{"formula": "PuAl2 intermetallic", "sg": "P6/mmm", "xc": "rMS-RPBEl", "remark": "not the ground state", "formation energy [eV/atom]": -0.40, "observed": "PuAl2 (Fd-3m): formation enthalpy = -0.4902 eV/atom"}
{"formula": "V3Nb3Ge2Si", "sg": "P-62m", "case": "ISPIN = 1", "xc": "OFR2", "remark": "doubtful: it includes the strain energy of another functional's geometry", "energy relative to the solution obtained from ferromagnetic initial spins [meV per V atom]": 101.7}
{"formula": "amorphous ZrO (atomic ratio Zr:O = 33.3:66.7)", "case": "Zr-site Re (ReZr), site average", "xc": "DFT-HSE06", "remark": "this method failed its lab check; a learned potential made the glass", "effective correlation energy U for charge state +2 [eV]": 0.88, "effective correlation energy U for charge state +1 [eV]": 0.45, "effective correlation energy U for charge state 0 [eV]": 1.02}
{"formula": "bismuth selenide bromide", "sg": "P3m1", "case": "two-dimensional (2D) nanosheet, 1L", "xc": "HSE06+D3", "remark": "doubtful", "conduction band minimum below the vacuum level [eV]": 4.44}
{"formula": "W", "sg": "Im-3m", "case": "-1.5% uniaxial strain along [110], other dimensions held", "xc": "EAM (force field)", "total energy per atom referenced to zero strain [meV atom⁻¹]": 5.903, "uniaxial stress (tension positive) [GPa]": -8.280}
{"formula": "MgMo2Se4 (magnesium molybdenum selenide)", "sg": "Fd-3m", "xc": "HISS", "remark": "not the ground state", "net magnetization [μ_B/atom]": 0.86}
{"formula": "Tl4InI5 (thallium indium iodide)", "case": "slab cut parallel to the (010) plane, thickness: approx. 10 Å", "xc": "DFT-HSE06", "conduction band minimum below the vacuum level [eV]": 2.72}
{"formula": "ordered Ta1.8Nb0.2O5(100) slab", "sg": "I-4", "case": "outermost layer half a layer of O, subsurface TaO, from the bulk band edges", "xc": "DFT-r2SCAN", "VBM depth below vacuum [eV]": 7.74}
{"formula": "AgCuRuO4 (silver copper ruthenium oxide)", "sg": "Imma", "xc": "r²SCAN+U", "Ag-site Vzz [×10²¹ V/m²]": -4.94, "EFG asymmetry (Ag)": 0.69, "Cu-site Vzz [×10²¹ V/m²]": -10.1, "EFG asymmetry (Cu)": 0.42, "magnitude of the Cu quadrupole coupling constant [MHz]": 53.8, "maximum copper nuclear quadrupole resonance (NQR) frequency [MHz]": 27.7}
{"formula": "SrCaPd2Al4 intermetallic", "sg": "Amm2", "xc": "DFT-r2SCAN", "Re εr at 633 nm wavelength": -5.0, "Im(ε) at 633 nm": 11}
{"formula": "MgTiCrO4", "sg": "P1", "case": "statistically disordered mixed crystal", "xc": "DFT-HSE06", "computed electronic band gap [eV]": 2.30}
{"formula": "Pd3Bi2S2", "sg": "I213", "case": "(110) surface", "xc": "RPBE", "RPBE ΔE_ads(*H) [eV]": -0.16, "ΔE_OOH* (RPBE) [eV]": 3.529, "RPBE adsorption energy difference ΔE_H − ΔE_OOH [eV]": -3.69}